Simulation summary

orthorhombic Na2O3Pt (Fddd) by DFT-r2SCAN → volume of the unit cell 1067 Å³, number of formula units Z 16
orthorhombic NO2ScTi (I212121) by r2SCAN+rVV10 → volume of the conventional unit cell 213.4 Å³, number of formula units Z 4, volume per atom 10.67 Å³
orthorhombic AlSrY (Cmcm) by DFT-r2SCAN → unit-cell volume 427.6 Å³, number of atoms in the cell 12, volume per atom 35.63 Å³
cubic ordered Hf0.5Zr0.5Mo (Fm-3m) by SCAN → unit-cell volume (16 atoms) 289.1 Å³, volume per atom 18.07 Å³
orthorhombic AlGaMn4 (Cmmm) by DFT-HSE06 → unit-cell volume 135.1 Å³, number of formula units Z 2
CuPt-ordered InGaAs2 (R3m) by DFT-PBE → cell volume V (hexagonal axes) 320.8 Å³, number of formula units Z 3
Cs3K2RbS6 (Imm2) by PBEsol+D3(BJ) → volume of the conventional unit cell 836.0 Å³, number of atoms in the cell 24, volume per atom 34.83 Å³
tetragonal Ge2Mn2Pr (I4/mmm) by MACE-MPA-0 (machine-learned potential) → cell volume 182.0 Å³, number of formula units Z 2
monoclinic Dy13Tl2 (C2/m) by DFT-r2SCAN → unit cell volume 897.0 Å³, number of formula units Z 2
orthorhombic CuRu2W (Ama2) by MACE-MPA-0 (machine-learned potential) → unit-cell volume 222.8 Å³, number of formula units Z 4
tetragonal CuNPdSr2 (P4/mmm) by MS-B86bl → unit cell volume 107.2 Å³, number of formula units Z 1, volume per atom 21.44 Å³
monoclinic CdFO2P (P21/m) by rev-vdW-DF2 → cell volume 143.5 Å³, number of formula units Z 2
rhombohedral lead magnesium tungstate (R3) by DFT-r2SCAN → unit cell volume (hexagonal axes) 383.7 Å³, number of formula units Z 3
monoclinic Ho3NdS6 (P21/m) by DFT-r2SCAN → conventional cell volume (20 atoms) 467.8 Å³
hexagonal CsNaPb4Pd3 (P6/mmm) by DFT-r2SCAN → volume of the conventional unit cell (9 atoms) 273.9 Å³, volume per atom 30.43 Å³
rhombohedral BiCl6Sc (R-3) by DFT-PBEsol → conventional cell volume (hexagonal axes, Z = 3) 621.8 Å³